SnGeS3 in P21/c, #14 by r²SCAN+rVV10 -> unit cell volume 487.3 Å³, number of formula units Z 4
Si3Ge5 in Pmm2, #25 by SevenNet-l3i5 (machine-learned potential) -> unit cell volume 178.9 Å³, number of formula units Z 1, volume per atom 22.36 Å³
HfAu2Cu intermetallic in P4/mmm, #123 by AM05 -> volume of the conventional unit cell 65.33 Å³, number of formula units Z 1
Li7P2Cl in R3m, #160 by r2SCAN -> cell volume V (hexagonal axes) 495.3 Å³, number of atoms in the cell 30, volume per atom 16.51 Å³
Al2Te5 in Cmc21 by rev-vdW-DF2 -> unit cell volume (28 atoms) 907.3 Å³
Mn2BaP2O in P4/mmm, #123 by PBEsol -> cell volume (6 atoms) 96.23 Å³
scandium titanium oxide Sc2TiO in P63/mmc, #194 by LDA -> cell volume V 119.7 Å³, number of atoms in the cell 8
BaSn2S5 in Pccn by AM05 -> conventional cell volume 817.9 Å³, number of formula units Z 4
VCrSi4 in P4/mmm by r2SCAN -> volume of the conventional unit cell 72.42 Å³, number of formula units Z 1
gallium aluminum nitride GaAl2N3 in P3m1, #156 by PBEsol -> volume of the conventional unit cell (6 atoms) 64.66 Å³, volume per atom 10.78 Å³
Ca2CoRh2Ir2B4 in Fmmm by r2SCAN -> volume of the unit cell (Z = 4) 574.2 Å³, volume per atom 13.05 Å³
barium lutetium palladium phosphide BaLuPd2P2 in P-3m1, #164 by r2SCAN -> conventional cell volume 126.0 Å³, number of formula units Z 1
magnesium dibromide in P63mc, #186 by PET-OMAD-S+D3(BJ) (machine-learned potential) -> cell volume 148.7 Å³, number of atoms in the cell 6
zirconium gallium phosphide Zr4GaP in P4/mcc, #124 by r²SCAN+rVV10 -> unit-cell volume 230.3 Å³, number of atoms in the cell 12
Rh2PtIn intermetallic in I4/mmm, #139 by r2SCAN -> unit cell volume 124.0 Å³, number of formula units Z 2
barium calcium tin oxide Ba2CaSn3O9 in P-3m1, #164 by r2SCAN -> unit cell volume (15 atoms) 205.8 Å³
iron nickel palladium telluride Fe2NiPdTe8 in C2/m, #12 by PBEsol -> conventional cell volume (24 atoms) 536.6 Å³
lithium strontium boride Li2Sr3B26 in Cmmm, #65 by r2SCAN -> cell volume (Z = 2) 605.1 Å³, volume per atom 9.760 Å³
CdAs2O6 in P-31m by r²SCAN+rVV10 -> unit-cell volume 98.64 Å³, number of atoms in the cell 9
HfZr2Ti3H6 in Pm by PBE -> cell volume V 138.1 Å³, number of atoms in the cell 12
lithium nickel iron oxide LiNi2FeO4 in P4/mmm, #123 by r²SCAN+U -> unit cell volume (Z = 1) 70.80 Å³, volume per atom 8.850 Å³
In2GeSTe2 in Fmm2, #42 by PBEsol -> unit cell volume 617.5 Å³, number of formula units Z 4, volume per atom 25.73 Å³
GaInPSb in R3m, #160 by r2SCAN -> cell volume (hexagonal axes) 656.4 Å³, number of atoms in the cell 24
Zn2SeTe in R3m by Stillinger-Weber (force field) -> unit-cell volume (hexagonal axes, 12 atoms) 307.7 Å³